Simulation summary

Crystal	Space group	Method	Wire-grid extinction ratio at 248 nm [dB]	Wire-grid transmittance at 248 nm [%]
NiTe2O5	Pnma	Meep, on r2SCAN+U with the gap of HSE06	14.5	61
Ca2RhO4	Cmce	Meep, on r2SCAN	11.8	62
Pd2ZrS4	I41/a	Meep, on r2SCAN with the gap of HSE06	41.3	40
TaCoB2	Pnma	Meep, on r2SCAN	36.2	44
mcbirneyite (Cu3V2O8)	-	Meep, on r2SCAN+U with the gap of HSE06	12.7	64
CdI2-type SiS2	-	Meep, on r2SCAN with the gap of HSE06	9.6	50
tetragonal MgMn2O4	-	Meep, on r2SCAN with the gap of HSE06	7.0	77
Lu7Pd2Te2	Imm2	Meep, on r2SCAN+rVV10	31.3	44